Computed values

Na3N (sodium nitride) (space group Pm-3m, #221) was studied in MACE-MPA-0 (machine-learned potential), where its conventional cell volume equals 107.6 Å³ and its number of formula units Z equals 1.

SiGe (space group Cmc2_1, #36) was studied in GGA-PBEsol, where its conventional cell volume equals 169.7 Å³, its number of formula units Z equals 4 and its volume per atom equals 21.22 Å³.